Calculated properties

[r²SCAN] LuOs in Pm-3m: mean atomic volume = 18.3 Å^3/atom